strontium zinc platinum oxide Sr$_3$ZnPtO$_6$ (space group R-3c), at 300 K | DFT-r2SCAN | lattice contribution to the thermal conductivity parallel to a 1.9 W/m-K | κ$_L$,b 1.9 W/m-K | phonon thermal conductivity parallel to c 3.1 W/m-K
Ca2 N3 P1 (space group Cmce) | DFT-r2SCAN | elastic stiffness constant C$_{44}$ 58.7 GPa | elastic stiffness constant C$_{55}$ 90.6 GPa | elastic stiffness constant C$_{66}$ 42.2 GPa
In2SeS, sheet | HSE06@PBE (remark: doubtful) | EA 4.05 eV
La2Pd3AgAl4 (space group P-4m2) | DFT-r2SCAN | shortest Pd–Al bond length 2.50 angstrom | shortest Ag–Al bond length 2.58 angstrom | shortest La–Al bond length 3.38 angstrom
Ag2HfCl6 (space group R-3) | GW (G₀W₀@r2SCAN) | calculated minimum direct band gap 5.390 eV
Ba3 Ge2 Si2 (space group Immm), at 3 GPa | DFT (LDA) | DOS near E$_F$ (about ±0.2 eV) 0.568 states/eV per atom
potassium manganese bromide KMnBr$_3$ (space group Pnma), at 300 K | r2SCAN+U+rVV10 | median speed of the phonons responsible for heat conduction along the hardest heat-flow direction 1.4 km s⁻¹ | median relaxation time τ of the heat carriers in the most thermally resistive direction 8.2 ps
Ga4Sb3As (space group P63mc) | r2SCAN+rVV10 | theoretical density 5.55 g/cm3 | decomposition energy (negative if stable) 28 meV per atom | energy of cohesion 3.17 eV atom⁻¹
Cm$_4$Se$_7$S (space group P1) | DFT-r2SCAN | splitting between the top valence band and the next same-spin band 0.01 eV
Ge5 S2 Se1 Te2 (space group Cm) | MACE-MPA-0 (machine-learned potential) | B$_0$ 33 GPa
Cl1 Cs1 O6 Pd1 (space group P312) | DFT-PBEsol | B$_0$ 62 GPa
SrPtAgGa2 (space group P4/nmm) | DFT-r2SCAN | average Bader charge of Sr 1.43 e | average Bader charge of Pt -1.45 e | average Bader charge of Ag -0.50 e | average Bader charge of Ga 0.26 e
intermetallic ScMgPd (space group Cmcm) | DFT-r2SCAN | reflectance (λ = 450 nm) 43 % | reflectance (λ = 550 nm) 49 % | reflectance (λ = 633 nm) 53 % | reflectance (λ = 650 nm) 55 %
HgC$_4$N$_2$H$_4$Cl$_2$ (space group C2/m), free holes | HSE06 + spin-orbit coupling | Seebeck coefficient at 300 K and a carrier concentration of 1e+18 cm⁻³ 648 uV/K | Seebeck coefficient at 300 K and a carrier concentration of 1e+19 cm⁻³ 450 uV/K | Seebeck coefficient at 300 K and a carrier concentration of 1e+20 cm⁻³ 261 uV/K | Seebeck coefficient at 300 K and a carrier concentration of 1e+21 cm⁻³ 112 uV/K
barium neodymium gallium oxide BaNdGaO$_4$ (space group P2$_1$2$_1$2$_1$) | DFT-r2SCAN | bulk modulus under hydrostatic loading 108 GPa
Ca3 Eu1 I2 N2 (space group P3m1) | DFT-r2SCAN | effective mass of electrons 1.00 m₀
scandium sulfide Sc$_2$S$_3$ (space group Fddd), missing Sc atom, site 16g at 0.12 0.12 0.38, in the growth that favours it most | r2SCAN with HSE06 band edges | midgap formation energy 2.27 eV
Cu3PS4 (space group Pmn21) | DFT-r2SCAN | B$_0$ 88 GPa
strontium silver arsenide SrAg$_2$As$_2$ (space group I4/mmm) | DFT-r2SCAN | D(E$_F$) 0.36 per eV per atom
intermetallic TiFeIr$_4$Zn$_2$ (space group P4/mmm) | DFT-r2SCAN | B$_0$ 249 GPa
CaAu3Sb2 (space group Immm) | DFT-r2SCAN | calculated E$_g$ (with SOC) 0.00 eV
As6 Hf1 O24 Sc4 Zn1 (space group Cm), (010) surface | DFT-r2SCAN | surface IP 7.55 eV
cesium silver plutonium chloride Cs$_3$Ag$_2$PuCl$_9$ (space group P-3m1) | r2SCAN+rVV10 | convex hull distance ΔE$_{hull}$ 9 meV per atom | energy of cohesion 3.51 eV atom⁻¹ | theoretical density 4.37 g/cm3 | formation energy per atom including spin-orbit coupling -1.899 eV atom⁻¹
W(110)/YPO$_4$(100) (zircon type) | r2SCAN+rVV10 | equilibrium interfacial distance d$_0$ 2.14 angstrom